First-principles data

According to HSE06, NbVW (#74) has a DOS within ~0.2 eV of EF of 0.377 states/eV per atom, a G_Hill of 97.41 GPa, a Young's modulus (Voigt–Reuss–Hill average) of 257.5 GPa, a ν_VRH of 0.322, an aggregate compressional wave velocity VP of 5.730 km/s and a polycrystalline transverse sound velocity of 2.938 km/s.